monoclinic TlAgCuO4 (C2/c) | DFT (r2SCAN) | density 8.84 g/cm3 | atomization energy per atom 3.43 eV per atom
GaSe:Mg (N_Mg = 10^18 cm⁻³, T_growth = 900 °C, anion share = 0.75) | VASP (PBEsol) | base-10 logarithm of the hole concentration per cm³ 17.53 | acceptor energy level 0.0670 eV | log₁₀ of the charge carried by compensating defects in e per cm³ 17.61
ScGaAl2O6 (Cm), 2 + 2 superlattice | DFT-PBEsol | calculated Eg 3.6 eV
hexagonal WGaAl4 (P6_322) | DFT (r2SCAN) | heat of formation -0.1 eV per atom
Nowotny–Juza LiCdAs | DFT-PBEsol (remark: without LO-TO splitting) | maximum zone-center phonon frequency (no LO-TO splitting) 271 cm-1
orthorhombic Rb2B9C2N7 (Amm2), (100) facet, against: water | DFT (r2SCAN) | E_vac − E_VBM (semilocal DFT) 0.85 eV | surface semi-local DFT electron affinity (EA) -0.70 eV
α-cristobalite SiO2 (P41212) | DFT (r2SCAN) (remark: doubtful: it includes the strain energy of another functional's geometry) | relative energy vs. the P3121 polymorph 6.10 meV/atom
YCoTe (F-43m) | DFT (r2SCAN) | density 7.44 g/cm3 | atomization energy per atom 4.42 eV per atom
rhombohedral Th2NbVN6 (R3) | DFT (r2SCAN) | magnetic moment 0.0 μB/atom
Li4Au2GaP (Cm) | DFT-PBEsol | unit cell dimension a 7.396 angstrom | b-axis length 4.283 angstrom | unit cell dimension c 7.534 angstrom | density 7.693 g/cm3 | average nearest-neighbor distance 2.581 angstrom | average bond length from P to its 14 closest atoms 2.801 angstrom
TlCuSe2 (I-42d) | DFT (r2SCAN) | calculated Eg 0.0 eV
CoFe3O6 (R32) | DFT (r2SCAN) | density 5.56 g/cm3 | energy above the lowest-energy combination of other phases 34 meV/atom | atomization energy per atom 5.14 eV per atom